Simulation summary

Compound	Space group	Method	Remark	Result
V8MoCr2	C2/m, No. 12	r2SCAN	-	slope of ln(magnetic moment) vs. ln(volume) 12.2; bulk modulus (K) 155 GPa
LiCoAs	P4/nmm, No. 129	r2SCAN	-	slope of ln(magnetic moment) vs. ln(volume) 3.07; bulk modulus (K) 60.8 GPa
CaLa6Mg2	C2/m, No. 12	r2SCAN	-	slope of ln(magnetic moment) vs. ln(volume) 2.87; bulk modulus (K) 26.4 GPa
BaVP	P4/nmm, No. 129	r2SCAN+rVV10	-	slope of ln(magnetic moment) vs. ln(volume) 1.63; bulk modulus (K) 32.3 GPa
Hf6FeSb2	P-62m, No. 189	r2SCAN	-	slope of ln(magnetic moment) vs. ln(volume) 2.60; bulk modulus (K) 126 GPa
TiMnFeSb	F-43m	r2SCAN	-	slope of ln(magnetic moment) vs. ln(volume) 1.08; bulk modulus (K) 115 GPa
Y2MgHf	P4/mmm	r2SCAN	-	slope of ln(magnetic moment) vs. ln(volume) 8.71; bulk modulus (K) 49.5 GPa
Nb3CoN	Cmcm, No. 63	r2SCAN	-	slope of ln(magnetic moment) vs. ln(volume) 2.14
Mn3TeS8	R-3m, No. 166	r2SCAN+rVV10	-	slope of ln(magnetic moment) vs. ln(volume) 0.20; bulk modulus (K) 30.7 GPa
Ti4CoAg	P4/mmm, No. 123	r2SCAN	-	slope of ln(magnetic moment) vs. ln(volume) 2.14; bulk modulus (K) 129 GPa
Sr6RhRu2O12	C2/m	r2SCAN	-	slope of ln(magnetic moment) vs. ln(volume) 0.62; bulk modulus (K) 140 GPa
NdHg	Pm-3m	r2SCAN	4f moments left out	slope of ln(magnetic moment) vs. ln(volume) 0.43
Y4Ir3Au	P4/mmm, No. 123	r2SCAN	-	slope of ln(magnetic moment) vs. ln(volume) 3.38; bulk modulus (K) 122 GPa
Mn2Fe3Zn	P4/mmm, No. 123	r2SCAN	-	slope of ln(magnetic moment) vs. ln(volume) 0.66; bulk modulus (K) 119 GPa
MoCoNi2	I-4m2	r2SCAN	-	slope of ln(magnetic moment) vs. ln(volume) 3.11; bulk modulus (K) 232 GPa
TiPt2Al4	R-3m, No. 166	r2SCAN	-	slope of ln(magnetic moment) vs. ln(volume) 1.44; bulk modulus (K) 155 GPa
CuMn2CrO6	P1, No. 1	r2SCAN+U	-	slope of ln(magnetic moment) vs. ln(volume) 0.38; bulk modulus (K) 187 GPa
Ca2LaMg3	P4/mmm, No. 123	r2SCAN	-	slope of ln(magnetic moment) vs. ln(volume) 0.97; bulk modulus (K) 28.5 GPa
Fe5Te4	C2/m	r2SCAN	-	slope of ln(magnetic moment) vs. ln(volume) 0.34; bulk modulus (K) 50.9 GPa
Li2Eu5O8	C2/m, No. 12	r2SCAN	-	slope of ln(magnetic moment) vs. ln(volume) 0.07; bulk modulus (K) 124 GPa
TaCo2Ni	R-3m, No. 166	r2SCAN	-	slope of ln(magnetic moment) vs. ln(volume) 2.74; bulk modulus (K) 246 GPa
Mn2NiN	P63/mmc, No. 194	r2SCAN	-	slope of ln(magnetic moment) vs. ln(volume) 0.69; bulk modulus (K) 150 GPa
Cu4FeS4	I-42m, No. 121	r2SCAN	-	slope of ln(magnetic moment) vs. ln(volume) 0.13; bulk modulus (K) 85.5 GPa
NdCoGe	P4/nmm, No. 129	r2SCAN	4f moments left out	slope of ln(magnetic moment) vs. ln(volume) 1.03; bulk modulus (K) 76.0 GPa
HoCoB5O10	P21/c, No. 14	r2SCAN+U	4f moments left out	slope of ln(magnetic moment) vs. ln(volume) -0.01; bulk modulus (K) 162 GPa
BaLa4Mn5O15	C2/m, No. 12	r2SCAN+U	-	slope of ln(magnetic moment) vs. ln(volume) 0.33; bulk modulus (K) 176 GPa
Mn2HfSnO6	R3, No. 146	r2SCAN+U	-	slope of ln(magnetic moment) vs. ln(volume) 0.09; bulk modulus (K) 183 GPa
Sc4MgNi	F-43m	r2SCAN	-	slope of ln(magnetic moment) vs. ln(volume) 0.81; bulk modulus (K) 66.1 GPa
CoAu2Sn4	C2/m, No. 12	r2SCAN	-	slope of ln(magnetic moment) vs. ln(volume) 5.05; bulk modulus (K) 80.4 GPa
CrMn2AsN	I-42m	r2SCAN	-	slope of ln(magnetic moment) vs. ln(volume) 0.78; bulk modulus (K) 86.9 GPa
cubic Laves phase TaCo2	-	r2SCAN	-	slope of ln(magnetic moment) vs. ln(volume) 1.15; bulk modulus (K) 231 GPa
Sr4CoTiO8	Cmmm, No. 65	r2SCAN+U	-	slope of ln(magnetic moment) vs. ln(volume) 1.35; bulk modulus (K) 136 GPa